| crystal | space group | method | remark | result |
|---|---|---|---|---|
| rhombohedral RbLi2P | R-3m, #166 | DFT-PBEsol | - | stiffness matrix element C13 0.30 GPa; stiffness matrix element C33 39.96 GPa; stiffness matrix element C44 5.61 GPa; ν_VRH 0.221 |
| tetragonal Gd3Co2Zn | P4/mmm, #123 | DFT-r2SCAN | - | stiffness matrix element C13 46.49 GPa; stiffness matrix element C33 112.5 GPa; stiffness matrix element C44 37.29 GPa; max. atomic spin moment ms 6.964 Bohr magnetons; ν_VRH 0.262; vL (polycrystal) 3.656 km/s |
| MgZr2Au | P4mm | DFT-PBEsol | - | stiffness matrix element C13 76.71 GPa; stiffness matrix element C33 118.6 GPa; stiffness matrix element C44 59.26 GPa; ħω_p (directional average) 3.911 eV; ab-plane unscreened plasma frequency 3.874 eV; Drude ħω_p (c-axis component) 3.984 eV |
| tetragonal CsNaMg2P2 | P4mm, #99 | DFT-PBEsol | - | stiffness matrix element C13 12.91 GPa; stiffness matrix element C33 26.58 GPa; stiffness matrix element C44 5.87 GPa; ν_VRH 0.263; vL (polycrystal) 3.831 km/s; polycrystalline shear wave velocity 2.172 km/s |
| trigonal Sr2SI2 | P-3m1, #164 | rVV10 | - | stiffness matrix element C13 13.38 GPa; stiffness matrix element C33 32.02 GPa; stiffness matrix element C44 8.36 GPa; ν_VRH 0.285 |
| trigonal B2Al2P3As | P3m1, #156 | DFT-PBEsol | - | stiffness matrix element C13 44.43 GPa; stiffness matrix element C33 284.7 GPa; stiffness matrix element C44 52.09 GPa; ν_VRH 0.231; empirically estimated Vickers hardness 10.33 GPa; vL (polycrystal) 7.956 km/s |
| tetragonal Mg2PAt | I-42d, #122 | DFT-PBEsol | - | stiffness matrix element C13 29.30 GPa; stiffness matrix element C33 44.87 GPa; stiffness matrix element C44 14.29 GPa; ν_VRH 0.360; vL (polycrystal) 3.442 km/s; polycrystalline shear wave velocity 1.608 km/s |
| rhombohedral Sc2AsS | R-3m, #166 | DFT-PBEsol | - | stiffness matrix element C13 68.02 GPa; stiffness matrix element C33 160.5 GPa; stiffness matrix element C44 83.76 GPa; ħω_p (directional average) 4.956 eV; ab-plane unscreened plasma frequency 4.862 eV; Drude ħω_p (c-axis component) 5.139 eV |
| tetragonal Sc2HfPd | P4/mmm, #123 | DFT-PBEsol | - | stiffness matrix element C13 75.66 GPa; stiffness matrix element C33 121.7 GPa; stiffness matrix element C44 59.00 GPa; ν_VRH 0.295; vL (polycrystal) 4.487 km/s; polycrystalline shear wave velocity 2.418 km/s |
| tetragonal AuAgCu2 | P4/mmm, #123 | DFT-HSE06 | - | stiffness matrix element C13 115.5 GPa; stiffness matrix element C33 128.3 GPa; stiffness matrix element C44 63.99 GPa; ν_VRH 0.380; vL (polycrystal) 3.669 km/s; polycrystalline shear wave velocity 1.614 km/s |
| Y3Fe2Cd | P4/mmm | DFT-r2SCAN | doubtful: it relaxed to a cell whose proportions differ from the given one's by over 8% | stiffness matrix element C13 40.19 GPa; stiffness matrix element C33 97.81 GPa; stiffness matrix element C44 34.38 GPa; max. atomic spin moment ms 2.799 Bohr magnetons; ν_VRH 0.278; vL (polycrystal) 4.149 km/s |
| tetragonal Np2Rh2Sn | P4/mbm, #127 | DFT-PBEsol | - | stiffness matrix element C13 122.4 GPa; stiffness matrix element C33 168.1 GPa; stiffness matrix element C44 36.84 GPa; max. atomic spin moment ms 3.070 Bohr magnetons; ν_VRH 0.388; vL (polycrystal) 3.700 km/s |
| tetragonal Rb2LiAuH6 | I4/mmm, #139 | DFT-r2SCAN | - | stiffness matrix element C13 9.51 GPa; stiffness matrix element C33 26.62 GPa; stiffness matrix element C44 12.88 GPa; ν_VRH 0.199; vL (polycrystal) 2.796 km/s; polycrystalline shear wave velocity 1.714 km/s |